Calculated properties

compound  symmetry  functional  result
Ag₇SiF₁₂  #148  DFT-r2SCAN  E above hull 69 meV atom⁻¹; crystal binding energy relative to isolated atoms 3.47 eV/atom; density of states at the Fermi level 0.23 per eV per atom; bare linear specific-heat coefficient γb 11.0 mJ/(mol K²); density 5.79 g/cm3
MnAl₁₂  #204  PBEsol+DMFT  Sommerfeld coefficient γ 7.58 mJ/(mol K²)